zinc-blende gallium arsenide [F-43m]
functional: GGA-PBEsol
volume of the unit cell (8 atoms): 181.3 Å³

monoclinic SrSbS2I [P2_1/m]
functional: r²SCAN+rVV10
unit cell volume: 332.3 Å³
number of atoms in the cell: 10
volume per atom: 33.23 Å³

orthorhombic Ag2GeTe2O [Cmc2_1]
functional: MACE-MPA-0 (machine-learned potential)
cell volume: 666.1 Å³
number of formula units Z: 4
volume per atom: 27.75 Å³

orthorhombic NbHf7C2N2 [Pmm2]
functional: BEEF-vdW
unit cell volume (12 atoms): 188.3 Å³

tetragonal Sc2ZnGeN4 [I-4]
functional: GGA-PBEsol
unit cell volume: 203.5 Å³
number of formula units Z: 2

hexagonal lanthanum oxysulfide
functional: GGA-PBE
conventional cell volume: 99.55 Å³
number of formula units Z: 1

Ca4TeSe3 [Pm-3m]
functional: PET-OMAD-S (machine-learned potential)
cell volume V: 214.5 Å³
number of atoms in the cell: 8
volume per atom: 26.81 Å³

orthorhombic Ga2Cr3W3 [Pmm2]
functional: PET-OMat-S (machine-learned potential)
conventional cell volume: 112.9 Å³
number of formula units Z: 1

orthorhombic niobium pentoxide [Pmm2]
functional: GGA-PBE
unit-cell volume: 177.4 Å³
number of formula units Z: 2

rhombohedral Sn4Pt2Rh [R-3m]
functional: PET-OMAD-S (machine-learned potential)
cell volume V (hexagonal axes): 431.8 Å³
number of formula units Z: 3

triclinic HgCu2Br2ClI [P1]
functional: PET-OMAD-S (machine-learned potential)
unit cell volume: 191.2 Å³
number of formula units Z: 1
volume per atom: 27.32 Å³

monoclinic AuAgPd16 [C2/m]
functional: PET-MAD-S 1.6 (machine-learned potential)
cell volume: 548.0 Å³
number of formula units Z: 2